| Compound | Symmetry | Case | Method | κ_L [W/m·K] | Isotopically pure lattice thermal conductivity [W/m·K] | Lattice thermal conductivity at a crystallite size of 100 nm [W/m·K] | Lattice thermal diffusivity α_L [mm²/s] | Isochoric heat capacity Cv [MJ/(m³ K)] | Specific-heat-weighted anharmonic phonon linewidth in percent of frequency |
|---|---|---|---|---|---|---|---|---|---|
| V₄Co₅Sb₅ | No. 82 | at 600 kelvin | DFT-r2SCAN | 5.9 | 5.9 | 3.7 | 2.4 | 2.42 | 1.1 |